| compound | symmetry | functional | result |
|---|---|---|---|
| CuZr2Sb3 | P-4m2 | r2SCAN | unit cell volume (6 atoms) 133.1 Å³; volume per atom 22.18 Å³ |
| GeSiO4 | P21212 | MACE-MPA-0 (machine-learned potential) | unit-cell volume (12 atoms) 104.3 Å³; volume per atom 8.688 Å³ |